Ge2Sb2Se3Te2 (#164) by HSE06 with spin-orbit coupling -> excess of the least direct gap over the band gap by HSE06 with spin-orbit coupling 0.00 eV, narrowing of HSE06's band gap by spin-orbit coupling 0.16 eV
S4TaTl3 (#217) by HSE06 with spin-orbit coupling -> excess of the least direct gap over the band gap by HSE06 with spin-orbit coupling 0.25 eV, narrowing of HSE06's band gap by spin-orbit coupling 0.55 eV
O4RhV (#59) by HSE06 with spin-orbit coupling -> excess of the least direct gap over the band gap by HSE06 with spin-orbit coupling 0.15 eV, narrowing of HSE06's band gap by spin-orbit coupling -0.01 eV
IInO (#59) by HSE06 with spin-orbit coupling -> excess of the least direct gap over the band gap by HSE06 with spin-orbit coupling 0.13 eV, narrowing of HSE06's band gap by spin-orbit coupling 0.20 eV
CsCdSb (P63/mmc) by HSE06 with spin-orbit coupling -> excess of the least direct gap over the band gap by HSE06 with spin-orbit coupling 0.00 eV, narrowing of HSE06's band gap by spin-orbit coupling 0.22 eV
Nowotny–Juza LiNZn by HSE06 with spin-orbit coupling -> excess of the least direct gap over the band gap by HSE06 with spin-orbit coupling 0.00 eV, narrowing of HSE06's band gap by spin-orbit coupling 0.01 eV
α-SeSn by HSE06 with spin-orbit coupling -> excess of the least direct gap over the band gap by HSE06 with spin-orbit coupling 0.19 eV, narrowing of HSE06's band gap by spin-orbit coupling 0.03 eV
BiMg2RbTe (#107) by HSE06 with spin-orbit coupling -> excess of the least direct gap over the band gap by HSE06 with spin-orbit coupling 0.04 eV, narrowing of HSE06's band gap by spin-orbit coupling 0.36 eV
As4CdMgSi2 (#82) by HSE06 with spin-orbit coupling -> excess of the least direct gap over the band gap by HSE06 with spin-orbit coupling 0.00 eV, narrowing of HSE06's band gap by spin-orbit coupling 0.06 eV